Simulation summary

crystal	space group	method	remark	result
SiO$_2$ (silicon dioxide)	#20	PBEsol	-	conventional cell volume (Z = 8) 367.1 Å³
V$_{15}$Mn	#65	PET-OMat-S (machine-learned potential)	-	unit cell volume 422.9 Å³; number of atoms in the cell 32
WMo$_3$	#123	r2SCAN	-	volume of the unit cell 62.79 Å³; number of formula units Z 1
VW$_2$N$_3$	#38	PET-OMat-S (machine-learned potential)	-	unit-cell volume (Z = 2) 118.0 Å³
PbPr2Se4	I-42d	HSE06	-	cell volume 743.1 Å³; number of atoms in the cell 28
Ti$_2$AuAg	#139	EAM (force field)	-	unit cell volume (Z = 2) 142.0 Å³; volume per atom 17.75 Å³
CdSe (cadmium(II) selenide)	#136	SCAN	-	unit cell volume 240.4 Å³; number of atoms in the cell 8; volume per atom 30.06 Å³
ZnIr$_2$Sn$_2$	#164	PBEsol	-	conventional cell volume (Z = 1) 89.54 Å³; volume per atom 17.91 Å³
CdInAsS	#160	r²SCAN+rVV10	-	volume of the conventional unit cell (hexagonal axes) 319.9 Å³; number of formula units Z 3
cinnabar-type HgSe	P3221	r²SCAN+rVV10	-	conventional cell volume 156.7 Å³; number of atoms in the cell 6
Ag$_2$HgSiTe$_3$Se	#1	r²SCAN+rVV10	-	unit cell volume 231.6 Å³; number of formula units Z 1
Ti$_2$NbSn	#123	SOGGA11	-	conventional cell volume (Z = 1) 75.50 Å³
PdNi$_3$Ge$_2$Si$_2$	#6	PET-OMat-S (machine-learned potential)	-	cell volume 109.3 Å³; number of formula units Z 1; volume per atom 13.67 Å³
CrSe (chromium monoselenide)	#194	PBEsol	not the ground state	conventional cell volume 67.62 Å³; number of formula units Z 2
CuBSeS	Cc	rev-vdW-DF2	-	unit-cell volume (16 atoms) 248.8 Å³
VFeB3	Cmcm	r2SCAN	-	volume of the unit cell (20 atoms) 156.8 Å³
BaSnS2	P21/c	vdW-DF2	it relaxed far from the starting structure	unit cell volume 527.7 Å³; number of formula units Z 4
InSBr (indium thiobromide)	#12	BEEF-vdW	-	unit cell volume 386.9 Å³; number of formula units Z 4
TaPt2Ni	I4/mmm	PBEsol	-	unit cell volume (8 atoms) 114.3 Å³; volume per atom 14.29 Å³
Cs$_2$Sc$_5$S$_6$	#166	r²SCAN+rVV10	-	conventional cell volume (hexagonal axes) 909.1 Å³; number of formula units Z 3; volume per atom 23.31 Å³
V$_6$GaBi	#200	r2SCAN	-	cell volume (8 atoms) 123.0 Å³
VWCN	#160	PET-MAD-S 1.6 (machine-learned potential)	-	unit cell volume (hexagonal axes) 116.2 Å³; number of formula units Z 3
Ca$_4$SiO$_2$	#65	r2SCAN	-	volume of the conventional unit cell 299.7 Å³; number of atoms in the cell 14
EuAl2S4	Fddd	r2SCAN	-	unit cell volume 5121 Å³; number of atoms in the cell 224